{"compound": "NaBO2", "space_group": "R-3c", "method": "r2SCAN", "calculated Eg^dir [eV]": 4.91}